| formula | space group | system | functional | remark | result |
|---|---|---|---|---|---|
| cubic Be₃HgTe₄ | P-43m | (110) plane strained biaxially by +1.5% | PBEsol | - | lowest zone-center optical phonon frequency (negative if imaginary) 50.49 cm^-1 |
| orthorhombic RbSc₂Cl₇ | Cmmm | (001) plane strained biaxially by +3% | r2SCAN | - | lowest zone-center optical phonon frequency (negative if imaginary) 31.74 cm^-1; mean electronic dielectric constant ε∞ 3.379; orientationally averaged refractive index in the long-wavelength limit 1.838 |
| 2H-germanium | - | (11-20) plane strained biaxially by +2.4% | PBEsol | - | lowest zone-center optical phonon frequency (negative if imaginary) 54.64 cm^-1 |
| monoclinic PbCd₃TeSSe₂ | Cm | fixed PbZn₃TeSSe₂ cell | PBEsol | - | lowest zone-center optical phonon frequency (negative if imaginary) 10.63 cm^-1; orientationally averaged refractive index in the long-wavelength limit 3.257 |
| orthorhombic monobromosilane (SiH₃Br) | Cmc2₁ | external pressure of 4 GPa | r2SCAN+D3(BJ) | - | lowest zone-center optical phonon frequency (negative if imaginary) 55.34 cm^-1 |
| orthorhombic HfScSi | Ima2 | - | HSE06 | - | lowest zone-center optical phonon frequency (negative if imaginary) 101.2 cm^-1 |
| orthorhombic bismuth orthoniobate (BiNbO₄) | Cmc2₁ | (001) plane strained biaxially by +1% | PBEsol | - | lowest zone-center optical phonon frequency (negative if imaginary) -159.1 cm^-1; mean electronic dielectric constant ε∞ 6.626; orientationally averaged refractive index in the long-wavelength limit 2.574 |
| LaPbSbO6 | P312 | - | PBEsol | - | lowest zone-center optical phonon frequency (negative if imaginary) 88.90 cm^-1; mean electronic dielectric constant ε∞ 4.469; orientationally averaged refractive index in the long-wavelength limit 2.114; Δn (ne − no) -0.154 |
| In6P2AsSb3 | P3m1 | - | r2SCAN | - | lowest zone-center optical phonon frequency (negative if imaginary) 25.17 cm^-1 |
| tetragonal BaPbO3 | I4/mcm | +2% biaxial strain in the (100) plane, other dimensions held | MACE-MPA-0 (machine-learned potential) | - | lowest zone-center optical phonon frequency (negative if imaginary) -41.74 cm^-1 |
| rhombohedral Hf₅Ga₂C₃ | R-3m | external pressure of 4 GPa | r2SCAN | - | lowest zone-center optical phonon frequency (negative if imaginary) 50.93 cm^-1 |
| hexagonal NbNiGe | P6₃mc | - | PBEsol | - | lowest zone-center optical phonon frequency (negative if imaginary) 140.3 cm^-1; phonon-limited basal-plane resistivity at 300 K 167.3 micro-ohm cm; ρc (phonon-limited, 300 K) 24.27 micro-ohm cm; λep 0.315; electron mean free path at 300 K 4.147 nm |
| NaAgCdS2 | P3m1 | - | PBEsol | - | lowest zone-center optical phonon frequency (negative if imaginary) 43.54 cm^-1 |
| monoclinic Hg₃As₂I₂ | C2/m | external pressure of 1 GPa | rVV10 | - | lowest zone-center optical phonon frequency (negative if imaginary) 24.68 cm^-1 |
| tetragonal PtAu₂Al | I-4m2 | - | r2SCAN | - | lowest zone-center optical phonon frequency (negative if imaginary) 55.42 cm^-1 |
| tetragonal PbGaAlSe₄ | P4/nbm | - | B3LYP | - | lowest zone-center optical phonon frequency (negative if imaginary) -26.59 cm^-1 |
| tetragonal CaMg₂Au₂ | I4/mmm | - | MACE-MPA-0 (machine-learned potential) | - | lowest zone-center optical phonon frequency (negative if imaginary) 59.72 cm^-1 |
| monoclinic KRuO₃ | P2₁/m | - | PBEsol | doubtful | lowest zone-center optical phonon frequency (negative if imaginary) 64.86 cm^-1 |